First-principles data

formula & symmetry & case & functional & result \\
\hline
MgFe$_{2}$O$_{2}$(BO$_{3}$) & Pbam & - & r2SCAN+U & energy above hull (E$_{hull}$) 0.0 meV atom⁻¹; ρ 4.28 g/cm^3 \\
tetragonal CsZn4As3 & P4/mmm & (001) facet & r2SCAN+rVV10 & E$_{vac}$ − E$_{VBM}$ 1.41 eV \\
ZnCm2TiO6 & P21/c & - & r²SCAN & electron DOS mass m$_{de}$ 6.4 m_0; conduction band effective density of states N$_{c}$ at 300 K 4e+20 cm^-3; energy of the next same-spin conduction band above the lowest conduction band 0.00 eV; m$_{h}$* 10 m_0; m$_{dh}$* 18 m_0; effective DOS N$_{v}$ (T = 300 K) 2e+21 cm^-3 \\
beta-Si3N4 & P63/m & B on Si's site next to a vacancy of N & PBE0 & transition level ε(2+/0) measured from the VBM 1.54 eV \\
Sc6ZnTe2 & P-62m & - & Meep, on r2SCAN & polarization extinction ratio (PER) of the wire grid at 365 nm 19.5 dB; wire grid polarizer transmission (365 nm) 65 % \\
Nd2Mn3Sb4S12 & P-1 & (-131) surface, ending in S over NdSb & r²SCAN & surface energy γ 0.33 J/m2 \\
Ba$_{6}$ZnIn$_{5}$ & Cmmm & - & r²SCAN & Ba 5d projected DOS at the Fermi level (states/eV per Ba atom) 0.60; Zn 3d projected DOS at the Fermi level (states/eV per Zn atom) 0.004; In 5s projected DOS at the Fermi level (states/eV per In atom) 0.047; In 5p projected DOS at the Fermi level (states/eV per In atom) 0.96 \\
Zr$_{2}$PdPtSn$_{2}$ & P$\bar{4}$m2 & temperature: 300 & r²SCAN & phonon thermal conductivity κ$_{ph}$ in the direction where it is highest, from the Boltzmann equation with r2SCAN at 300 K 13.04 W m⁻¹ K⁻¹; isotopically pure average lattice thermal conductivity at 300 K (r2SCAN, BTE) 13.31 W m⁻¹ K⁻¹; Γ$_{4ph}$/Γ$_{total}$ of heat-carrying phonons at 300 K (r2SCAN, BTE) 4.5 %; Λ$_{50}$ at 300 K (phonon BTE, r2SCAN) 68.1 nm; κ$_{lat}$ along the a axis at 300 K from the phonon Boltzmann equation in r2SCAN 13.04 W m⁻¹ K⁻¹; phonon thermal conductivity along b at 300 K from r²SCAN Boltzmann transport calculations 13.04 W m⁻¹ K⁻¹ \\